First-principles data

Q: What does GGA-PBEsol give for BaFe<sub>2</sub>TiO<sub>6</sub> in R3, #146?
A: The unit-cell volume (hexagonal axes, Z = 3) is 347.5 Å³.

Task: estimate the GGA-PBE result for Sc<sub>2</sub>ZrGeO<sub>7</sub> in Cmc2<sub>1</sub>, #36.
Answer: unit-cell volume (Z = 4) 537.5 Å³

Task: estimate the PET-OMat-S (machine-learned potential) result for TlMgLaMoO<sub>6</sub> in F-43m, #216.
Answer: unit-cell volume (40 atoms) 516.6 Å³ and volume per atom 12.91 Å³

Q: What does vdW-DF-cx give for FeS in P4/nmm?
A: The unit-cell volume (Z = 2) is 61.82 Å³ and the volume per atom is 15.46 Å³.